Na2Zn2AsP (P-6m2) | HSE06 | formation enthalpy -0.49 eV/atom
LuHO (F-43m), gap: HSE06 | the Bethe-Salpeter equation (on r2SCAN's bands) | BSE binding energy of the lowest singlet exciton 0.686 eV
B2 YZn (Pm-3m) | PBEsol | logarithmic average phonon frequency ω_log 12.1 meV | clean-limit London penetration depth 62 nm | intrinsic coherence length ξ_0 66 nm | superconducting gap variation over the Fermi surface 63 % | product λ⟨ω²⟩ of EPC constant and mean square phonon frequency 146 meV²
Ca2ZnGa3 (P6/mmm) | r2SCAN, for the best-conducting or the mean polarisation | ħω_p of the lowest plasmon (most conductive polarisation or polarisation average) 13.04 eV
Tb3Nb2B10 (P6/mmm) | PBE (remark: 4f moments left out) | net spin moment 0.00 μB per atom
rock-salt SrO | PBEsol | unit cell dimension a 5.123 Å | mass per unit volume 5.119 g/cm3 | ⟨d_NN⟩ 2.561 Å | distance from oxygen to the closest atom in its first coordination shell 2.561 Å | longest center-to-vertex distance in the O coordination polyhedron 2.561 Å [measured: a = 5.15 Å (rock salt), density 5.1 g/cm³ (rock-salt)]
BaNb2P2 (I4/mmm) | r2SCAN | mass per unit volume 5.72 g/cm3 | energy relative to the most stable decomposition products 80 meV/atom | cohesive energy 5.34 eV/atom | DOS at the Fermi level 0.42 per eV per atom
RbBa4Sb3O (I4/mcm) | r2SCAN+rVV10 | mass per unit volume 5.11 g/cm3 | energy relative to the most stable decomposition products -32 meV/atom | cohesive energy 3.90 eV/atom